At the r2SCAN+rVV10 level, LiMn3S4F2 (space group P-3m1, #164) shows a cell volume of 158.1 Å³ and a number of atoms in the cell of 10.
At the DFT (PBEsol) level, Sn3Si5 (space group P-43m) shows a cell volume of 200.2 Å³ and a number of formula units Z of 1.
At the CHGNet 0.3.0 (machine-learned potential) level, hafnium dioxide (space group P42/nmc, #137) shows a cell volume (Z = 2) of 68.03 Å³.
At the r2SCAN meta-GGA level, CrPd14As (space group Amm2, #38) shows a cell volume (32 atoms) of 478.1 Å³.
At the r2SCAN meta-GGA level, HfCuPd3Zn (space group R3m, #160) shows a cell volume (hexagonal axes) of 280.4 Å³ and a number of atoms in the cell of 18.
At the r2SCAN+rVV10 level, Li2AgAs (space group F-43m, #216) shows a cell volume of 245.6 Å³ and a number of formula units Z of 4.
At the r2SCAN+rVV10 level, GeNbTe4 (space group Cmc21, #36) shows a cell volume of 675.8 Å³ and a number of atoms in the cell of 24.
According to SevenNet-0 (machine-learned potential), KZnInCl6 (space group P312) has a cell volume (9 atoms) of 262.0 Å³ and a volume per atom of 29.11 Å³.
At the r2SCAN meta-GGA level, ScMg4Zr (space group Pmmm, #47) shows a cell volume (Z = 1) of 136.6 Å³.
At the DFT (PBE) level, Zr3TiO8 (space group I-42m, #121) shows a cell volume of 271.8 Å³ and a number of formula units Z of 2.
According to AM05, Li2YBiTe4 (space group P2/m, #10) has a cell volume of 227.6 Å³, a number of formula units Z of 1 and a volume per atom of 28.46 Å³.
According to r2SCAN meta-GGA, Ti14Sn4TaMoO40 (space group P-1, #2) has a cell volume (Z = 1) of 655.8 Å³.
According to DFT (PBE), D022 TaPd3 (space group I4/mmm, #139) has a cell volume (Z = 2) of 124.3 Å³ and a volume per atom of 15.54 Å³.
According to DFT (PBEsol), Pb3Si5 (space group Pmm2, #25) has a cell volume (8 atoms) of 211.5 Å³ and a volume per atom of 26.44 Å³.
At the PET-MAD-S 1.6 (machine-learned potential) level, CsNaLiTaS4 (space group I-4, #82) shows a cell volume (Z = 2) of 445.2 Å³.
At the DFT (PBEsol) level, RbZn2Sb2 (space group I4/mmm, #139) shows a cell volume (10 atoms) of 279.0 Å³.
At the DFT-LDA level, CoAgCu2Al6 (space group P3m1, #156) shows a cell volume of 143.9 Å³ and a number of atoms in the cell of 10.
At the MACE-MPA-0 (machine-learned potential) level, HfSnO4 (space group Cmmm, #65) shows a cell volume of 152.3 Å³ and a number of formula units Z of 2.
At the r2SCAN meta-GGA level, Ti2MoWAg6Al6 (space group Fmmm) shows a cell volume (64 atoms) of 1034 Å³.
According to HSE06+D3, tricalcium tungstate (space group P21/c, #14) has a cell volume of 249.6 Å³, a number of atoms in the cell of 20 and a volume per atom of 12.48 Å³.
According to r2SCAN+U, CaFe2TeO6 (space group Cmc21, #36) has a cell volume (40 atoms) of 511.6 Å³.
According to DFT (PBEsol), ZnS2O5 (space group Pbcn) has a cell volume (32 atoms) of 398.9 Å³.
At the HSE06 hybrid DFT level, TiVW (space group P4/nmm, #129) shows a cell volume (6 atoms) of 91.50 Å³.
At the r2SCAN+rVV10 level, La2BiN (space group P4/nmm, #129) shows a cell volume (Z = 2) of 220.1 Å³.
According to r2SCAN+rVV10, GaRhSe3 (space group P21/m, #11) has a cell volume (10 atoms) of 227.1 Å³.
According to HSEsol, Zr2TiN (space group P63/mmc) has a cell volume of 130.2 Å³ and a number of atoms in the cell of 8.
At the r2SCAN+rVV10 level, MgZnTe2 (space group I-42d) shows a cell volume (16 atoms) of 491.2 Å³.
At the r2SCAN meta-GGA level, TcFe2B (space group Cmcm, #63) shows a cell volume of 167.8 Å³ and a number of formula units Z of 4.
At the r2SCAN+rVV10 level, Hg3In4I4 (space group P-1, #2) shows a cell volume (11 atoms) of 374.4 Å³ and a volume per atom of 34.04 Å³.
At the rSCAN level, RhSn2 (space group Fm-3m, #225) shows a cell volume of 256.6 Å³ and a number of formula units Z of 4.
At the r2SCAN meta-GGA level, Li2GdHfNb20O32 (space group P1, #1) shows a cell volume (56 atoms) of 721.8 Å³.
According to r2SCAN+rVV10, Li2Sr2Ca2Ge2Te4Se3 (space group Cm) has a cell volume (Z = 2) of 825.3 Å³.